NaReN2 (P63/mmc), temperature: 300 / DFT-HSE06 / lattice thermal conductivity in its best direction at 300 K by the Boltzmann equation in HSE06: 102.74 W/(m K) / mean lattice thermal conductivity with one isotope of each element at 300 K by the Boltzmann equation in HSE06: 72.49 W/(m K) / share of the heat-carrying phonons' scattering that is by four-phonon collisions at 300 K by the Boltzmann equation in HSE06: 13.2 % / free path beyond which half of the heat is carried at 300 K by the Boltzmann equation in HSE06: 105.8 nm / lattice thermal conductivity along a at 300 K by the Boltzmann equation in HSE06: 102.74 W/(m K) / lattice thermal conductivity along b at 300 K by the Boltzmann equation in HSE06: 102.74 W/(m K)